r2SCAN+rVV10, harmonic gives orthorhombic LaRhS3 (No. 62) (element: Rh) a ratio of the lowest phonon gap's upper edge to its lower (1 if there is no gap) by r2SCAN of 1, a zero-point energy by r2SCAN of 40.4 meV per atom, a vibrational entropy at 298 K by r2SCAN of 138.5 J/(mol K), a mean frequency of Rh's vibrations by r2SCAN of 186 cm⁻¹, a mean force constant of Rh by r2SCAN of 246 N/m and a root-mean-square displacement of Rh along one axis at 0 K by r2SCAN of 0.0329 Å.
r2SCAN, harmonic predicts that monoclinic MnZr2Se4 (No. 12) has a ratio of the lowest phonon gap's upper edge to its lower (1 if there is no gap) by r2SCAN of 1, a zero-point energy by r2SCAN of 27.7 meV per atom and a vibrational entropy at 298 K by r2SCAN of 249.9 J/(mol K).
r2SCAN, harmonic predicts that tetragonal AgBiF4 (No. 123) has a ratio of the lowest phonon gap's upper edge to its lower (1 if there is no gap) by r2SCAN of 1, a zero-point energy by r2SCAN of 33.7 meV per atom and a vibrational entropy at 298 K by r2SCAN of 201.6 J/(mol K).
r2SCAN, harmonic predicts that cubic CaYNi4 (No. 216) has a ratio of the lowest phonon gap's upper edge to its lower (1 if there is no gap) by r2SCAN of 1, a zero-point energy by r2SCAN of 31.1 meV per atom and a vibrational entropy at 298 K by r2SCAN of 194.4 J/(mol K).
r2SCAN+rVV10, harmonic predicts that cubic La3ZrO (No. 221) has a ratio of the lowest phonon gap's upper edge to its lower (1 if there is no gap) by r2SCAN of 1.58, a zero-point energy by r2SCAN of 26.0 meV per atom and a vibrational entropy at 298 K by r2SCAN of 203.5 J/(mol K).
r2SCAN+rVV10, harmonic predicts that Cs2Cu3Au3S4 (P-3m1) has a ratio of the lowest phonon gap's upper edge to its lower (1 if there is no gap) by r2SCAN of 2.08, a zero-point energy by r2SCAN of 28.5 meV per atom and a vibrational entropy at 298 K by r2SCAN of 510 J/(mol K).
r2SCAN, harmonic predicts that hexagonal LaRhIn (No. 189) has a ratio of the lowest phonon gap's upper edge to its lower (1 if there is no gap) by r2SCAN of 1.07, a zero-point energy by r2SCAN of 17.8 meV per atom and a vibrational entropy at 298 K by r2SCAN of 138.3 J/(mol K).
r2SCAN, harmonic gives AlAsO4 (P3121) a ratio of the lowest phonon gap's upper edge to its lower (1 if there is no gap) by r2SCAN of 1.09, a zero-point energy by r2SCAN of 86.6 meV per atom and a vibrational entropy at 298 K by r2SCAN of 105.0 J/(mol K).